Simulation summary

At the r2SCAN+rVV10 level, PaAuKTe4 (P2_1/m) shows an energy above the convex hull of 39 meV/atom, a cohesive energy of 3.87 eV atom⁻¹, a DOS at the Fermi level of 0.22 per eV per atom, a γ_band of 3.57 mJ/(mol K²), a theoretical density of 7.44 g/cm3 and a formation enthalpy with spin-orbit coupling of -0.796 eV atom⁻¹. At the DFT-r2SCAN level, CoNiCuSe4 (Imma) shows an energy above the convex hull of 0.0 meV/atom, a cohesive energy of 3.70 eV atom⁻¹, a DOS at the Fermi level of 0.36 per eV per atom, a γ_band of 5.95 mJ/(mol K²) and a theoretical density of 6.58 g/cm3.